DFT results

| Compound | Space group | System | Method | Result |
|---|---|---|---|---|
| Sr4Bi2O | I4mm | Ti on Sr's site | r2SCAN+rVV10, against HSE06's band edges | defect's donor level, below the conduction-band bottom 0.28 eV; defect's deepest level, from the nearer band edge 0.28 eV |
| Na3SbO | Cm | interstitial H | r2SCAN+rVV10, against HSE06's band edges | defect's donor level, below the conduction-band bottom 0.86 eV; defect's acceptor level, above the valence-band top 0.45 eV; defect's deepest level, from the nearer band edge 0.45 eV; formation energy of interstitial H⁺ at the valence-band top 0.69 eV |